Computed values

Calculations on WPd12Sn3 (P4/mmm) with r2SCAN yield a formation energy from the elements of -0.35 eV/atom.
Calculations on TaNi4Ga3 (R-3m) with r2SCAN yield a formation energy from the elements of -0.33 eV/atom.
Calculations on thortveitite-type magnesium pyrophosphate with r2SCAN yield a formation energy from the elements of -2.83 eV/atom.
With r²SCAN+rVV10, we obtain for BSeS (No. 2) a formation energy from the elements of -0.25 eV/atom.
With PET-OMat-S (machine-learned potential), we obtain for Zr4RhFe intermetallic (No. 97) a formation energy from the elements of -0.34 eV/atom.
With r2SCAN, we obtain for vanadium zinc carbide (V4ZnC3) (No. 194) a formation energy from the elements of -0.52 eV/atom.
Calculations on B4NP2As (No. 156) with WC yield a formation energy from the elements of -0.21 eV/atom.
As measured, CuGaSe2 (I-42d) has a formation enthalpy of -316.6 kJ/mol, or -0.8203 eV/atom. With LDA, we obtain for chalcopyrite CuGaSe2 (I-42d) a formation energy from the elements of -0.45 eV/atom.
With r²SCAN+rVV10, we obtain for C7H13N3O3 (No. 2) a formation energy from the elements of -0.40 eV/atom.
With MS1, we obtain for YIrRh2C (P4/mmm) a formation energy from the elements of -0.35 eV/atom.
With r2SCAN, we obtain for copper indium telluride (Cu3InTe4) (No. 115) a formation energy from the elements of -0.19 eV/atom.
With r2SCAN, we obtain for RbCdAsO4 (No. 148) a formation energy from the elements of -1.63 eV/atom.
Calculations on CsTa2WTe2S4 (Amm2) with r2SCAN yield a formation energy from the elements of -1.02 eV/atom.
Calculations on potassium lanthanum hafnium oxide (KLaHf2O6) (No. 12) with HSE06 yield a formation energy from the elements of -3.23 eV/atom.
With r²SCAN+U, we obtain for sodium indium chromium oxide (Na3InCr2O6) (No. 12) a formation energy from the elements of -2.13 eV/atom.
With PBEsol, we obtain for ordered PbSe1.5S0.5 (No. 42) a formation energy from the elements of -0.32 eV/atom.